DFT results

When BaBi3Fe3TiO12 (R3) (at 300 K) is calculated with r2SCAN+U, the median free path of the heat carriers is 29 nm, the median group velocity of heat-carrying phonons is 2.5 km s⁻¹ and the median heat-carrier lifetime is 11 ps.

When ScCoNiB2 (I-4m2) is calculated with r²SCAN, the orbital-resolved DOS at EF for Sc 3d (eV⁻¹ per Sc atom) is 0.52, the orbital-resolved DOS at EF for Co 3d (eV⁻¹ per Co atom) is 0.52, the orbital-resolved DOS at EF for Ni 3d (eV⁻¹ per Ni atom) is 0.25 and the orbital-resolved DOS at EF for B 2p (eV⁻¹ per B atom) is 0.18.

When cryolite-type Na3CrF6 is calculated with r2SCAN+U, the average chromium spin moment with its induced spin polarisation included is 3 μ_B.

We ran r²SCAN on Y2CuAl (Amm2) and found that its orbital-resolved DOS at EF for Y 4d (eV⁻¹ per Y atom) is 1.11, its orbital-resolved DOS at EF for Cu 3d (eV⁻¹ per Cu atom) is 0.11 and its orbital-resolved DOS at EF for Al 3p (eV⁻¹ per Al atom) is 0.60.

When AlAsO4 (F-43m) is calculated with r2SCAN-L, the conduction-band effective mass is 0.53 mₑ.

When CsNaZrF6 (P312) is calculated with HSE06+BSE, the lowest direct exciton binding energy is 4.112 eV, the energy of the lowest optically active exciton is 5.980 eV and the refractive index n at 589 nm with electron-hole interaction is 1.458.

We ran r²SCAN on HgSi18C18 (P-3m1) and found that its magnetic moment per atom is 0.00 Bohr magnetons per atom.

When an ultrathin sheet of Zr4S5SeTe2 (Pm) (2 layers) is calculated with r2SCAN+D3(BJ), the cleavage energy is 0.32 J/m^2.

When Pu3ICl7 (P3m1) is calculated with r2SCAN+rVV10, the chlorine 3p band centre (filled states only, Fermi level at zero) is -4.84 eV.

We ran r2SCAN+U on TlBe2CrF8 (R-3) and found that its formation enthalpy is -3.11 eV per atom.

We ran r2SCAN with spin–orbit coupling on Zr3Ni4Bi2Sb2 (I-42m) (remark: The undoped crystal's own electrons and holes change the coefficient by 10 μV/K or more up to 10¹⁸ per cm³ at 600 K and up to 10¹⁹ at 900 K, and the second set's often at heavier doping and lower temperature too. Those values, of which some even have their sign reversed, hang on the gap, and on giving electrons and holes the same relaxation time. HSE06 gives these bands a gap of 0.59 eV) and found that its Sa (undoped, 300 K) is 408 μV K⁻¹, its Sa (undoped, 600 K) is 189 μV K⁻¹, its Sa (undoped, 900 K) is 51 μV K⁻¹, its undoped thermopower at 300 K with ∇T along c is -1095 μV K⁻¹, its undoped thermopower at 600 K with ∇T along c is -646 μV K⁻¹ and its undoped thermopower at 900 K with ∇T along c is -446 μV K⁻¹.

We ran r2SCAN+rVV10 on NbRuTe (R-3m) and found that its shortest Ru–Nb distance is 2.42 Å and its shortest Ru–Te distance is 2.75 Å.

When C19H16ClRh (C2) is calculated with r2SCAN+rVV10, the electron DOS mass mde is 12 mₑ, the effective density of states at the conduction band edge at 300 K is 1e+21 cm^-3, the energy separation to the next conduction band is 0.28 eV, the mh* (DOS) is 18 mₑ, the effective density of states in the valence band at 300 K is 1.9e+21 cm^-3 and the energy spacing of the two uppermost valence bands is 0.47 eV.

When Mg3Mn2O8 (Cmce) is calculated with r2SCAN+U, the largest spin magnetic moment in an atom-centered sphere is 1.54 μ_B and the relative energy of the lowest-lying non-altermagnetic spin structure (lowest altermagnet taken as zero) is -6.1 meV per magnetic atom.

When Br vacancy in C14H14BrNO5 (P21) (in equilibrium with the phases into which the crystal would decompose) is calculated with r2SCAN+rVV10 with HSE06 band edges, the energy of defect formation with the Fermi level at the gap centre is 1.38 eV.

When a SiO2 (100) (P41212)/GaSb (110) (F-43m) stack is calculated with r2SCAN+rVV10, the minimum atom–atom distance between film and substrate is 1.83 Å.